First-principles data

r2SCAN run on cesium molybdenyl iodate (CsMoO3(IO3)) (Pna2_1, no. 33) finished: second-order elastic constant C44 = 21.8 GPa, second-order elastic constant C55 = 18.2 GPa, second-order elastic constant C66 = 13.2 GPa